DFT results

PdAu3Be4 in R3, rhombohedral by DFT-r2SCAN => Allen-Dynes logarithmic average frequency ω_ln calculated with the r2SCAN functional 19.0 meV, London magnetic penetration depth of the defect-free crystal from r2SCAN 42 nm, coherence length ξ of the defect-free superconductor calculated with the r2SCAN functional 218 nm, r2SCAN superconducting gap anisotropy on the Fermi surface 45 %, λ⟨ω²⟩ (r2SCAN) 500 meV²